Calculated properties

r²SCAN predicts that Ti2AuH2 [I4/mmm, #139] has a cell volume of 109.4 Å³ and a number of formula units Z of 2.